DFT results

- Ag2MgGeS4 (space group No. 121): TM theoretical minimum direct energy gap 1.069 eV
- CoRh2Ni3Zn6 (space group Immm): HSE06 electronic DOS in a window of about ±0.4 eV centered on the Fermi energy 0.316 states/eV per atom, RhNiZn2–CoNiZn2 mixing energy (Fm-3m endmembers as reference) 7.458 meV per atom
- LuMg2La (space group Fm-3m): r2SCAN formation energy from the elements -0.10 eV per atom
- CoY2Ge6 (space group No. 38): r2SCAN Y 4d partial density of states at the Fermi level per eV per Y atom 0.53, Co 3d partial density of states at the Fermi level per eV per Co atom 0.99, Ge 4s partial density of states at the Fermi level per eV per Ge atom 0.018, Ge 4p partial density of states at the Fermi level per eV per Ge atom 0.26
- CdNb2O6 (space group C2/m): r2SCAN (remark: doubtful: two programs disagree under PBEsol) shortest bond length from Cd to its first coordination sphere 2.246 angstrom
- C6H8Li2O4 (space group No. 2): r²SCAN+rVV10 C44 7.7 GPa, C55 4.5 GPa, C66 13.6 GPa, C14 0.3 GPa, C15 -1.0 GPa, C16 0.1 GPa
- Zr4ScC4O (space group No. 160): r2SCAN crystallographic density D_x 6.13 g cm⁻³, formation energy ΔE_cp relative to the most competing phases 38 meV per atom, atomization energy per atom 7.44 eV per atom, N(E_F) 0.12 per eV per atom
- NpGaCl4 (space group No. 166): r²SCAN+rVV10 in-plane electron effective mass m*_ab 12 m_0
- Mn4Nb3Ta (space group No. 123): r2SCAN lightness (L*) 83, a* value -1, b* 1, C* 1
- ZnCdK4Ge2 (space group No. 12): r2SCAN first-neighbor distance r(Zn–Ge) 2.42 angstrom, first-neighbor distance r(Cd–Ge) 2.59 angstrom, minimum K–K interatomic distance 3.56 angstrom
- ZnAu2Ag6 (space group No. 12): r2SCAN mean Bader basin volume V_Bader of Ag 17.0 Å³, mean Bader basin volume V_Bader of Au 20.0 Å³, mean Bader basin volume V_Bader of Zn 12.2 Å³
- Y2S3 (space group No. 167): r²SCAN+rVV10 K/G 2.79, longitudinal sound velocity v_L 5.64 km s⁻¹, transverse elastic wave velocity v_t 2.78 km s⁻¹, Debye sound velocity v_D 3.12 km s⁻¹, T_D 317 K, lower limit of lattice thermal conductivity 0.73 W m-1 K-1
- CdNa2Cl4 (space group No. 55), holes: HSE06+SOC thermoelectric power at 300 K and a carrier density of 1e+18 cm⁻³ 748 μV/K, thermoelectric power at 300 K and a carrier density of 1e+19 cm⁻³ 550 μV/K, thermoelectric power at 300 K and a carrier density of 1e+20 cm⁻³ 354 μV/K, thermoelectric power at 300 K and a carrier density of 1e+21 cm⁻³ 169 μV/K
- C11H18O3 (space group No. 4): r²SCAN+SOC magnitude of the valence-band spin splitting 0.00 meV, conduction band spin-splitting energy 0.00 meV
- Zr3RhN, (110) film, about 9 Å thick (on the ordered crystal's own axes), with Ti for the outermost Zr: HSE06 electron work function 3.48 eV
- Ca2Pd5Au5 (space group Pmmm): r2SCAN 450 nm reflectance 55 %, 550 nm reflectance 59 %, 633 nm reflectance 60 %, 650 nm reflectance 60 %
- CdB2PbO6 (space group No. 148), (10-10)-plane biaxial strain: +2.4%: GAM mean electronic dielectric constant ε_∞ 4.322, polarization-averaged long-wavelength refractive index 2.079
- c-BN(100) on top of NaErS2(10-14): r²SCAN+rVV10 with HSE06 band edges (remark: 4f levels left out) VBO (film − the substrate) 0.507 eV, CBO (film − the substrate) 3.16 eV
- CaB4O7 (space group Pmn21), C on O's site, site 4b at 0.23 0.86 0.66: r²SCAN with HSE06 band edges (remark: further charges may be stable) ε(0/−) − E_v 2.99 eV, E_c − ε(0/−) 5.60 eV, ε(−/2−) − E_v 5.16 eV, E_c − ε(−/2−) 3.43 eV
- Sn6V6Ho (space group No. 191): r2SCAN shear modulus 88.2 GPa, E 216 GPa, Poisson's ratio σ 0.22, crystallographic density D_x 8.23 g cm⁻³, bulk modulus 129 GPa, universal anisotropy 0.05
- ZnCuYAs2 (space group No. 156): r²SCAN shifted to the HSE06 gap theoretical blueshift of the absorption onset from the bandgap 0.86 eV, photon energy hν at the 10 per micron onset of direct absorption 1.80 eV, α_dir(589 nm) 46 per μm, theoretical maximum power conversion efficiency of a 0.5 μm thick solar cell from direct absorption 6.6 %
- Pr4Na5Si4O16F (space group No. 82): r2SCAN electron effective mass m* 0.54 m_0
- AgLaOSe (space group No. 129): r2SCAN mean Bader basin volume V_Bader of Ag 19.2 Å³, mean Bader basin volume V_Bader of La 19.8 Å³, mean Bader basin volume V_Bader of O 13.3 Å³, mean Bader basin volume V_Bader of Se 28.0 Å³
- TaCoSi (space group F-43m): LDA electron effective mass m* 1.45 m_0